First-principles data

Within DFT (r2SCAN), Ba2PtH2S (P-6m2) is found to have a volume of the conventional unit cell of 145.2 Å³, a number of formula units Z of 1 and a volume per atom of 24.20 Å³.

hexagonal BaO (barium monoxide) (P63/mmc) was studied in DFT-PBEsol, where its volume of the conventional unit cell equals 96.43 Å³, its number of formula units Z equals 2 and its volume per atom equals 24.11 Å³.

monoclinic InSc2AlN4 (P2/m) was studied in rev-vdW-DF2, where its volume of the conventional unit cell equals 88.93 Å³, its number of formula units Z equals 1 and its volume per atom equals 11.12 Å³.

Within DFT (LDA), orthorhombic Pb4SrSe5 (Immm) is found to have a volume of the conventional unit cell (Z = 2) of 560.2 Å³ and a volume per atom of 28.01 Å³.